DFT results

compound; space group; theory; remark; result
barium platinum cobalt antimonide Ba2PtCoSb2; P-6m2; DFT-r2SCAN; another spin order may be lower; net magnetic moment 2.29 μB per formula unit
intermetallic Mn3Pt4In; I4/mmm; DFT-PBEsol; not the ground state; total magnetic moment 12.72 μB/formula unit
intermetallic ZrPtCd2; Fm-3m; DFT-HSE06; -; net magnetic moment per formula unit 0.00 μB
Sr2MnMoO6; P21/c; PBE+U; -; net magnetic moment per formula unit 0.00 μB